First-principles data

crystal, space group, case, functional, Ω(¹⁹F) [ppm]
tetragonal BaKrF8, P422, element: F, an NMR calculation (GIPAW in r2SCAN-L), 1603